DFT results

According to r2SCAN, ZrNi₂Al₅ (I4/mmm, tetragonal) has a hull distance of 3 meV/atom, a cohesive energy Ec of 4.74 eV/atom, a density of states at the Fermi level of 0.29 per eV per atom, an unrenormalised electronic heat capacity coefficient of 5.44 mJ/(mol K²) and a theoretical density of 4.93 g cm⁻³. According to PBEsol+DMFT, 1T-NbSe₂ (at p = 4 GPa) has an electronic specific heat coefficient of 4.371 mJ/(mol K²). When NbSe2 (P63/mmc) at ambient pressure is measured, the Sommerfeld coefficient is 20.49 mJ/(mol K²). At the r2SCAN level, Ca₃Cu₂Sn₃ (C2/m, monoclinic) shows a hull distance of 94 meV/atom, a cohesive energy Ec of 3.45 eV/atom, a density of states at the Fermi level of 0.32 per eV per atom, an unrenormalised electronic heat capacity coefficient of 5.92 mJ/(mol K²), a theoretical density of 5.17 g cm⁻³ and an E_form (SOC) of -0.470 eV/atom. At the r2SCAN level, amorphous Mo46B34Al20 (remark: a learned potential made the glass) shows a density of states at the Fermi level of 0.43 per eV per atom and a bare Sommerfeld coefficient of 1.2 ×10⁻⁴ k_B/K per atom. According to PBEsol+DMFT, Hf₄RuAl (I422, tetragonal) has an electronic specific heat coefficient of 14.160 mJ/(mol K²). At the r2SCAN level, Ag₂Sc₂HfS₆ (P3̄1m, trigonal) shows an isochoric molar heat capacity at 50 K of 77 J/(mol K), an isochoric molar heat capacity at 100 K of 154 J/(mol K), an isochoric molar heat capacity at 200 K of 229 J/(mol K), an isochoric molar heat capacity at 298 K of 252 J/(mol K), an isochoric molar heat capacity at 600 K of 268 J/(mol K) and an isochoric molar heat capacity at 1000 K of 272 J/(mol K). According to PBEsol+DMFT, ordered Mo₀.₅W₀.₅SiC₂ (P3m1, trigonal) has an electronic specific heat coefficient of 4.024 mJ/(mol K²). At the r2SCAN level, Ca₁₆Mg₁₂Al (Cm, monoclinic) shows a hull distance of 63 meV/atom, a cohesive energy Ec of 2.02 eV/atom, a density of states at the Fermi level of 0.78 per eV per atom, an unrenormalised electronic heat capacity coefficient of 53.4 mJ/(mol K²) and a theoretical density of 1.70 g cm⁻³. According to r2SCAN, LaBi₂O₄I (P4/mmm, tetragonal) has an isochoric molar heat capacity at 50 K of 57.6 J/(mol K), an isochoric molar heat capacity at 100 K of 102.4 J/(mol K), an isochoric molar heat capacity at 200 K of 154.4 J/(mol K), an isochoric molar heat capacity at 298 K of 175.2 J/(mol K), an isochoric molar heat capacity at 600 K of 192.8 J/(mol K) and an isochoric molar heat capacity at 1000 K of 196.8 J/(mol K). At the PBEsol level, TiAlC₂ (P4/mmm, tetragonal) shows a wavenumber of the lowest-lying optical phonon at the Brillouin zone centre (negative if imaginary) of 214.0 1/cm, an average linear thermal expansion coefficient at 300 K of 8.305 ppm/°C, a linear thermal expansion coefficient perpendicular to the c axis at 300 K of 6.850 ppm/°C, a CTE ∥ c at 300 K of 11.21 ppm/°C, a Gruneisen gamma at 300 K of 1.778 and a constant-pressure heat capacity at 300 K of 75.76 J/(mol K). According to PBEsol+DMFT, VNiAs (Pnma, orthorhombic) has an electronic specific heat coefficient of 3.540 mJ/(mol K²). At the r2SCAN level, YMg₂Pt₉ (P4/mmm, tetragonal) shows a hull distance of 10 meV/atom, a cohesive energy Ec of 5.65 eV/atom, a density of states at the Fermi level of 0.80 per eV per atom, an unrenormalised electronic heat capacity coefficient of 22.7 mJ/(mol K²), a theoretical density of 16.53 g cm⁻³ and an E_form (SOC) of -0.723 eV/atom.